Calculated properties

antifluorite Mg2Ge by SevenNet-0 (machine-learned potential) -> conventional cell volume (12 atoms) 264.3 Å³
ordered Ta3Sn0.25Ge0.25Si0.5 (space group #202) by r2SCAN -> unit cell volume 1104 Å³, number of atoms in the cell 64
VSnS2Se2 (space group #6) by r2SCAN+D3(BJ) -> cell volume (Z = 1) 132.3 Å³
La3LuSe6 (space group Pnnm) by PBE+D3 -> cell volume V (40 atoms) 1058 Å³
ordered Sn0.25Ge0.75Te2 (space group #81) by PBEsol -> cell volume V 397.7 Å³, number of atoms in the cell 12, volume per atom 33.14 Å³
NbMn2 (space group I4/mmm) by r2SCAN+rVV10 -> unit cell volume (Z = 2) 91.98 Å³
gamma′-Ni3Ga by PBE -> cell volume 46.07 Å³, number of atoms in the cell 4
Cs2CaI3Cl (space group #71) by r2SCAN+D3(BJ) -> unit cell volume 635.6 Å³, number of atoms in the cell 14
In3BN4 (space group #156) by PBEsol -> unit cell volume 105.2 Å³, number of atoms in the cell 8, volume per atom 13.14 Å³
TaMoPt4 (space group #47) by vdW-DF3-opt1 -> volume of the conventional unit cell (Z = 1) 92.19 Å³, volume per atom 15.36 Å³
GaGe6As (space group #121) by r2SCAN -> cell volume V (Z = 2) 368.3 Å³
chalcopyrite MgGeP2 by r2SCAN -> cell volume 352.8 Å³, number of atoms in the cell 16
NdTaO4 (space group P2/c) by PBEsol -> volume of the unit cell 156.6 Å³, number of atoms in the cell 12
Cd3HgTe4 (space group #215) by PET-MAD-S 1.6 (machine-learned potential) -> unit cell volume 282.3 Å³, number of formula units Z 1
TaRe2 (space group #139) by PET-OMat-S (machine-learned potential) -> unit-cell volume 96.27 Å³, number of formula units Z 2
La2BrClF4 (space group R3m) by r2SCAN+D3 -> cell volume (hexagonal axes) 467.0 Å³, number of formula units Z 3
ordered Sc0.5Al0.5N (space group #166) by PET-OMat-S+D3(BJ) (machine-learned potential) -> conventional cell volume (hexagonal axes, 12 atoms) 116.7 Å³
CrB (space group #62) by PBEsol -> volume of the unit cell 65.56 Å³, number of formula units Z 4, volume per atom 8.195 Å³
RbFeBr4 (space group #11) by r2SCAN+U+rVV10 -> unit cell volume 443.8 Å³, number of atoms in the cell 12, volume per atom 36.98 Å³
MoTc3Al2B4 (space group #38) by r2SCAN -> unit cell volume (20 atoms) 207.8 Å³
ordered Hf1.5Zr0.5Sn (space group #115) by vdW-DF-cx -> unit-cell volume (6 atoms) 131.8 Å³
double perovskite Ba2CaIrO6 by PBE -> conventional cell volume 598.8 Å³, number of formula units Z 4, volume per atom 14.97 Å³
Mn2AsCl (space group #99) by vdW-DF-cx (remark: doubtful: it relaxed to a cell whose proportions differ from the given one's by over 8%) -> conventional cell volume 79.41 Å³, number of formula units Z 1
Cs2Au3O2Cl (space group #166) by PBE -> unit cell volume (hexagonal axes) 784.1 Å³, number of atoms in the cell 24, volume per atom 32.67 Å³
K2LiCu2Cl6 (space group #12) by r2SCAN+U+rVV10 -> cell volume V 530.0 Å³, number of atoms in the cell 22
U3Bi2N2 (space group #139) by PBE -> unit-cell volume (Z = 2) 305.8 Å³
Y6Zr3N8F2 (space group R-3m) by r2SCAN+rVV10 -> cell volume V (hexagonal axes, 57 atoms) 778.1 Å³
ScTa3Re2 (space group #44) by PBE -> unit-cell volume 218.5 Å³, number of atoms in the cell 12
PdPtAu7 (space group #162) by EAM (force field) -> unit cell volume (Z = 2) 297.0 Å³, volume per atom 16.50 Å³
SrTi2As2O (space group #123) by r2SCAN -> unit cell volume (Z = 1) 114.9 Å³, volume per atom 19.15 Å³
Zr3Al4C6 (space group #166) by r2SCAN -> unit cell volume (hexagonal axes, 39 atoms) 475.0 Å³
ordered MnCoSi0.5Ge0.5 (space group #187) by SevenNet-0 (machine-learned potential) -> volume of the unit cell 71.55 Å³, number of atoms in the cell 6